Computed values

Compound & Space group & Method & κ$_{ph}$ anisotropy ratio (max/min, 300 K, r2SCAN-BTE) & Smallest principal value of the lattice thermal conductivity tensor at 300 K from the Boltzmann transport equation with r²SCAN [W m-1 K-1] & Mode-averaged phonon linewidth normalized by frequency at 300 K with the r2SCAN meta-GGA [%] & Average lattice thermal conductivity at 300 K from the Boltzmann transport equation with r2SCAN [W m-1 K-1] \\
\hline
Pt2SeS & P-4m2 & Boltzmann equation in r2SCAN & 1.18 & 43.54 & 0.3 & 48.88 \\